compound; symmetry; case; experimental value; method; result
Sn2HfSiS2Se6; Cm; -; -; r2SCAN+D3(BJ); "mass density 5.547 g/cm3; average nearest-neighbour interatomic distance 2.526 angstrom; a 25.51 angstrom; unit cell dimension b 3.636 angstrom; c-axis length 6.517 angstrom; conventional unit cell angle β 103.5 degrees"
akimotoite (MgSiO3); R-3; under biaxial strain of -3% in the (11-20) plane; unstrained MgSiO3 (enstatite, Pbca): band gap = 8.8 eV (300 K, normal-incidence specular reflectance); hybrid DFT (HSE06); calculated E_gap 8.60 eV
Fe2ScF9; P-3m1; -; -; r2SCAN+U; separation of the two highest valence bands in the VBM spin channel 0.00 eV
Zr3Co2RhGa3 intermetallic; P-62m; -; -; DFT (r2SCAN); "unscreened Drude plasma energy 2.75 eV; minimum unscreened plasma energy over polarizations 2.31 eV; lowest plasmon energy ħω_pl 17.08 eV; total solar absorptance of an opaque surface 48 %; visible transmittance T_vis at a film thickness of 10 nm 16 %; width of the energy range where the principal components of Re ε differ in sign 0.00 eV"
CaBeF4; I41/a; -; -; DFT (r2SCAN); "convex hull distance ΔE_hull 12 meV/atom; E_coh per atom 5.46 eV/atom; mass density 3.20 g/cm3"
Pd7Se2; P21/c; -; -; DFT-PBEsol; net magnetization 0.00 μB/atom
rubidium sodium hafnium sulfide RbNaHfS3; C2/c; -; -; r2SCAN+rVV10; energy spacing of the two uppermost valence bands 0.06 eV
TiPbO4; I41md; -; -; PBEsol+DMFT; "maximum long-time d-shell magnetic moment in the paramagnetic phase 0.033 Bohr magnetons; largest instantaneous d-electron local moment 1.135 Bohr magnetons"